When holes in Sr5CaTe6 (C2/m) is calculated with r²SCAN with spin–orbit coupling, the peak relaxation-time-normalized power factor at 300 K is 5.3 ×10¹⁰ W/(m K² s), the peak relaxation-time-normalized power factor at 600 K is 14 ×10¹⁰ W/(m K² s) and the peak relaxation-time-normalized power factor at 900 K is 25 ×10¹⁰ W/(m K² s).
When holes in Ag2Si2O5 (Pbcn) is calculated with HSE06 with spin–orbit coupling, the peak relaxation-time-normalized power factor at 300 K is 11 ×10¹⁰ W/(m K² s), the peak relaxation-time-normalized power factor at 600 K is 17 ×10¹⁰ W/(m K² s) and the peak relaxation-time-normalized power factor at 900 K is 17 ×10¹⁰ W/(m K² s).
When holes in Ag2Al2Te3Se (C2) is calculated with HSE06 with spin–orbit coupling, the peak relaxation-time-normalized power factor at 300 K is 7.9 ×10¹⁰ W/(m K² s), the peak relaxation-time-normalized power factor at 600 K is 23 ×10¹⁰ W/(m K² s) and the peak relaxation-time-normalized power factor at 900 K is 34 ×10¹⁰ W/(m K² s).
We ran r²SCAN with spin–orbit coupling on holes in BaCaTaN3 (Cmcm) and found that its peak relaxation-time-normalized power factor at 300 K is 42 ×10¹⁰ W/(m K² s), its peak relaxation-time-normalized power factor at 600 K is 84 ×10¹⁰ W/(m K² s) and its peak relaxation-time-normalized power factor at 900 K is 110 ×10¹⁰ W/(m K² s).
When electrons in LaCuSi (P63/mmc) is calculated with r²SCAN with spin–orbit coupling (remark: The undoped crystal's own electrons and holes change the coefficient by 10 μV/K or more up to 10²¹ per cm³ at 300 K, up to 10²¹ at 600 K and up to 10²¹ at 900 K, and the second set's often at heavier doping and lower temperature too. Those values hang on the overlap, and on giving electrons and holes the same relaxation time. r2SCAN can close a real gap. HSE06 gives these bands no gap), the peak relaxation-time-normalized power factor at 300 K is 1.8 ×10¹⁰ W/(m K² s).
When electrons in MgAu2O4 (I41/a) is calculated with HSE06 with spin–orbit coupling, the peak relaxation-time-normalized power factor at 300 K is 9.8 ×10¹⁰ W/(m K² s), the peak relaxation-time-normalized power factor at 600 K is 22 ×10¹⁰ W/(m K² s) and the peak relaxation-time-normalized power factor at 900 K is 27 ×10¹⁰ W/(m K² s).
When holes in ZrZn (Pm-3m) is calculated with r²SCAN with spin–orbit coupling (remark: The undoped crystal's own electrons and holes change the coefficient by 10 μV/K or more up to 10²¹ per cm³ at 300 K, up to 10²¹ at 600 K and up to 10²¹ at 900 K, and the second set's often at heavier doping and lower temperature too. Those values hang on the overlap, and on giving electrons and holes the same relaxation time. HSE06 gives these bands no gap), the peak relaxation-time-normalized power factor at 300 K is 14 ×10¹⁰ W/(m K² s), the peak relaxation-time-normalized power factor at 600 K is 29 ×10¹⁰ W/(m K² s) and the peak relaxation-time-normalized power factor at 900 K is 23 ×10¹⁰ W/(m K² s).
We ran r²SCAN with spin–orbit coupling on electrons in CsAuS (Cmcm) and found that its peak relaxation-time-normalized power factor at 300 K is 5.4 ×10¹⁰ W/(m K² s), its peak relaxation-time-normalized power factor at 600 K is 20 ×10¹⁰ W/(m K² s) and its peak relaxation-time-normalized power factor at 900 K is 40 ×10¹⁰ W/(m K² s).